{"formula": "beta-LiAl", "xc": "RPBE", "conventional cell volume [Å³]": 263.0, "number of formula units Z": 8, "volume per atom [Å³]": 16.44}
{"formula": "Zr₃NiGe₂Si₂", "sg": "Pmm2", "xc": "r2SCAN", "conventional cell volume [Å³]": 137.6, "number of formula units Z": 1}
{"formula": "Rb₃HCl₂", "sg": "P-3m1", "xc": "r2SCAN", "unit cell volume (Z = 1) [Å³]": 200.2}
{"formula": "Au3In2", "sg": "P-3m1", "xc": "vdW-DF-cx", "volume of the conventional unit cell [Å³]": 104.2, "number of formula units Z": 1}
{"formula": "ScGaAl₂N₄", "sg": "P3m1", "xc": "revPBE", "unit cell volume (8 atoms) [Å³]": 97.51}
{"formula": "Zr2Nb3Al", "sg": "R-3m", "xc": "r2SCAN", "cell volume (hexagonal axes) [Å³]": 353.3, "number of atoms in the cell": 18}
{"formula": "Fe4CoPt3B4", "sg": "Amm2", "xc": "PBEsol", "cell volume V (Z = 2) [Å³]": 242.8}
{"formula": "FeB₂", "sg": "Pnma", "xc": "r2SCAN", "cell volume [Å³]": 85.14, "number of formula units Z": 4, "volume per atom [Å³]": 7.095}
{"formula": "Y2Cr3Sn5", "sg": "Cmcm", "xc": "r2SCAN", "cell volume V (160 atoms) [Å³]": 3587}
{"formula": "SrHfPb₂O₆", "sg": "F-43m", "xc": "MACE-MPA-0 (machine-learned potential)", "unit cell volume (Z = 4) [Å³]": 595.5}
{"formula": "Hf8Hg5C7", "sg": "R-3m", "xc": "r2SCAN+rVV10", "cell volume V (hexagonal axes) [Å³]": 924.0, "number of atoms in the cell": 60}
{"formula": "AgBiS", "sg": "P1", "xc": "r2SCAN+D3(BJ)-ATM", "volume of the conventional unit cell (6 atoms) [Å³]": 154.6, "volume per atom [Å³]": 25.76}